Calculated properties

When cubic rubidium chromium sulfide Rb₄CrS₄ in P-43m is calculated with PET-OMat-S (machine-learned potential), the cell volume is 300.2 Å³ and the number of formula units Z is 1.